Simulation summary

Crystal & Space group & Functional & Result \\
\hline
GaIn$_2$Sb$_3$ & #44 & DFT-r2SCAN & volume of the conventional unit cell (Z = 2) 396.1 Å³; volume per atom 33.01 Å³ \\
CdPdCl6 & R3 & r²SCAN+rVV10 & volume of the conventional unit cell (hexagonal axes) 583.4 Å³; number of atoms in the cell 24; volume per atom 24.31 Å³ \\